Computed values

Mg2GeSnN4 (space group Pc) / DFT (PBE) / unit cell volume: 211.1 Å³ / number of atoms in the cell: 16
Ge₁₅Si (space group Pm) / DFT (PBEsol) / unit-cell volume: 363.8 Å³ / number of formula units Z: 1
NbMo₂Ir (space group Ama2) / DFT (PBEsol) / cell volume (16 atoms): 249.4 Å³
Na2IrO3 (space group C2/m) / PBE+D3 / unit cell volume: 271.0 Å³ / number of formula units Z: 4
BaOCl (space group C2/m) / r2SCAN meta-GGA / volume of the conventional unit cell: 441.6 Å³ / number of atoms in the cell: 12
Pb₄La₄Ti₇O₂₄ (space group R3) / r²SCANh / volume of the unit cell (hexagonal axes): 1475 Å³ / number of atoms in the cell: 117 / volume per atom: 12.61 Å³
CaY₂TeSe₃ (space group Pm) / PET-OMat-S (machine-learned potential) / volume of the unit cell: 213.0 Å³ / number of atoms in the cell: 7
HfO2 (space group Pca21) / vdW-DF / cell volume V: 140.0 Å³ / number of formula units Z: 4